DFT results

According to r2SCAN0, Ba24VSi7O40 (#119) has a unit cell volume (144 atoms) of 2386 Å³.
At the r2SCAN+rVV10 level, RbCO2N4 (#15) shows a unit cell volume of 867.8 Å³, a number of formula units Z of 8 and a volume per atom of 13.56 Å³.
According to HSE06 hybrid DFT, tantalum digermanide (#139) has a conventional cell volume of 96.15 Å³ and a number of formula units Z of 2.
According to r2SCAN+rVV10, SrPdBi (Pnma) has a volume of the conventional unit cell of 311.8 Å³, a number of atoms in the cell of 12 and a volume per atom of 25.98 Å³.